Calculated properties

r2SCAN+rVV10 predicts that Sr3V2O8(0001) with an Al(100) overlayer, fit 2 has a minimum interfacial distance of 1.81 angstrom and an interfacial dipole of 2.86 eV.
r2SCAN+rVV10 predicts that cubic GaN(110) with a ThN(111) overlayer has a minimum interfacial distance of 2.31 angstrom and an interfacial dipole of -0.778 eV.
r2SCAN+rVV10 predicts that R-3m Sb(01-15) on P42/mnm GeO2(100), fit 2 has a minimum interfacial distance of 2.79 angstrom and an interfacial dipole of -1.47 eV.
r2SCAN+rVV10 gives cubic SrZrO3(100) with a PrHg(100) overlayer a minimum interfacial distance of 2.45 angstrom and an interfacial dipole of 1.57 eV.
r2SCAN+rVV10 predicts that BAs(110) with a trigonal GeO2(10-11) overlayer has a minimum interfacial distance of 1.40 angstrom.
r2SCAN+rVV10 predicts that GaP(110) with a Hf2Ge(101) overlayer has a minimum interfacial distance of 2.43 angstrom and an interfacial dipole of -1.14 eV.
r2SCAN+rVV10 predicts that CaCd2Sb2(0001) with a TaIr3(111) overlayer has a minimum interfacial distance of 2.75 angstrom and an interfacial dipole of 2.13 eV.
r2SCAN+rVV10 predicts that Fm-3m Cu(111) on P21/c GeS2(001) has a minimum interfacial distance of 2.20 angstrom and an interfacial dipole of -0.169 eV.
r2SCAN+rVV10 gives TiO2(110) [P42/mnm] with a Cu2GeTe3(010) overlayer a minimum interfacial distance of 2.05 angstrom and an interfacial dipole of -0.597 eV.
r2SCAN+rVV10 gives ScAlN2(110) [wurtzite (10-10)] with a Ni3Sn4(001) overlayer a minimum interfacial distance of 1.90 angstrom and an interfacial dipole of 1.44 eV.
r2SCAN+rVV10 gives MgB9N(10-11) with an IrO2(101) overlayer a minimum interfacial distance of 1.42 angstrom and an interfacial dipole of 0.466 eV.
r2SCAN+rVV10 predicts that Fm-3m Au(110) on Fm-3m PbF2(111), fit 2 has a minimum interfacial distance of 2.51 angstrom and an interfacial dipole of 0.355 eV.
r2SCAN+rVV10 predicts that ThO2(111) with a Hf3AlN(001) overlayer has a minimum interfacial distance of 1.95 angstrom and an interfacial dipole of 1.66 eV.
r2SCAN+rVV10 gives Fm-3m Cu(110) on C2/m AlNbO4(001) a minimum interfacial distance of 2.16 angstrom and an interfacial dipole of 0.913 eV.
r2SCAN+rVV10 predicts that RuGe(100) with a Fe2B(001) overlayer has a minimum interfacial distance of 2.14 angstrom and an interfacial dipole of 0.64 eV.
r2SCAN+rVV10 gives hexagonal CdSe(10-10) with a TaSi2(0001) overlayer a minimum interfacial distance of 2.63 angstrom and an interfacial dipole of -0.60 eV.